Computed values

CsTl4F5 (I-4) | r2SCAN meta-GGA | cell volume: 463.2 Å³ | number of atoms in the cell: 20
Ba2CaNb3O9 (P-3m1) | r2SCAN meta-GGA | volume of the conventional unit cell: 201.6 Å³ | number of formula units Z: 1
Hg7S3Te4 (R3m) | r2SCAN meta-GGA | volume of the conventional unit cell (hexagonal axes, Z = 3): 1319 Å³
PtCoSi (F-43m) | DFT (PBE) | unit cell volume: 167.3 Å³ | number of atoms in the cell: 12 | volume per atom: 13.94 Å³
AgIrO2 (R-3m) | r2SCAN meta-GGA | unit cell volume (hexagonal axes): 159.6 Å³ | number of atoms in the cell: 12 | volume per atom: 13.30 Å³
MgGeBi2 (R3m) | r2SCAN+rVV10 | cell volume (hexagonal axes): 1466 Å³ | number of atoms in the cell: 48 | volume per atom: 30.54 Å³
AsHRb2Zn (P21/m) | r2SCAN meta-GGA | volume of the unit cell (Z = 2): 285.5 Å³ | volume per atom: 28.55 Å³
TiTaW2 (P4/mmm) | PBE+rVV10L | unit cell volume: 65.90 Å³ | number of formula units Z: 1
MoRu4V5 (P4/mmm) | optPBE-vdW | conventional cell volume (10 atoms): 138.3 Å³
F2N2Y2Zr (R-3m) | r2SCAN+D4 | unit cell volume (hexagonal axes): 281.2 Å³ | number of formula units Z: 3 | volume per atom: 13.39 Å³
As3H4MnNS6 (R3) | PET-OMat-S (machine-learned potential) | volume of the conventional unit cell (hexagonal axes): 837.4 Å³ | number of formula units Z: 3
NbS24Ti7 (Cm) | r2SCAN+rVV10 | volume of the unit cell: 1192 Å³ | number of atoms in the cell: 64 | volume per atom: 18.62 Å³
Pd5Ag6Sb (P4/mmm) | r2SCAN meta-GGA | cell volume V: 197.8 Å³ | number of atoms in the cell: 12 | volume per atom: 16.48 Å³
CCrNZr (R3m) | HSE06 hybrid DFT (remark: not the ground state) | cell volume (hexagonal axes): 130.5 Å³ | number of formula units Z: 3
Ag2NiO4Si (Pc) | PBE+U | cell volume V: 213.0 Å³ | number of atoms in the cell: 16
Ni2Tm2Zr (P-1) | r2SCAN meta-GGA | unit cell volume: 299.7 Å³ | number of atoms in the cell: 15
BaRh4Si4 (I4/m) | r2SCAN meta-GGA | unit-cell volume: 316.3 Å³ | number of atoms in the cell: 18 | volume per atom: 17.57 Å³
Cu3NaO2 (R-3m) | DFT (PBEsol) | unit cell volume (hexagonal axes): 257.4 Å³ | number of atoms in the cell: 18 | volume per atom: 14.30 Å³
wurtzite boron phosphide | HSE06 hybrid DFT | conventional cell volume: 46.32 Å³ | number of atoms in the cell: 4 | volume per atom: 11.58 Å³
N2Sc3Y (P63/mmc) | PET-MAD-S 1.6 (machine-learned potential) | unit-cell volume: 200.7 Å³ | number of atoms in the cell: 12 | volume per atom: 16.73 Å³
F6InLiMg (P321) | r2SCAN meta-GGA | unit cell volume (Z = 3): 310.5 Å³
gamma-gallium selenide | PBE+D3(BJ) | unit cell volume (hexagonal axes): 292.2 Å³ | number of atoms in the cell: 12
NiSnO3 (R3c) | rigid-ion Morse (force field) | cell volume (hexagonal axes, 30 atoms): 332.1 Å³
sodium sulfate-III | r2SCAN meta-GGA | volume of the conventional unit cell: 344.7 Å³ | number of formula units Z: 4
N6Ti5Zn (C2/m) | DFT (PBEsol) | unit cell volume: 224.9 Å³ | number of formula units Z: 2 | volume per atom: 9.370 Å³
Ca6SnSe2S6 (Fm-3m) | mBEEF | volume of the unit cell (Z = 4): 1553 Å³
KBiF6 (potassium hexafluorobismuthate) (Fm-3m) | DFT (PBE) | cell volume: 836.8 Å³ | number of formula units Z: 4
CdSeSnTe (R3m) | PET-MAD-S 1.6 (machine-learned potential) | unit cell volume (hexagonal axes, Z = 3): 334.2 Å³ | volume per atom: 27.85 Å³
AlAs3Ga2 (Imm2) | DFT (PBEsol) | cell volume V: 277.6 Å³ | number of formula units Z: 2 | volume per atom: 23.13 Å³
Pb3Zr2SnO9 (P3m1) | r2SCAN meta-GGA | unit cell volume (Z = 1): 216.2 Å³ | volume per atom: 14.41 Å³
CuIrRhTa (F-43m) | r2SCAN meta-GGA | volume of the unit cell: 229.4 Å³ | number of atoms in the cell: 16
MoTcZn (I4mm) | r2SCAN meta-GGA | cell volume V: 87.42 Å³ | number of formula units Z: 2 | volume per atom: 14.57 Å³